Computed values

With r2SCAN, we obtain for a (21̄1̄3)-oriented surface of ScRhW₃O₁₂ (#148) a surface formation energy of 0.67 J/m².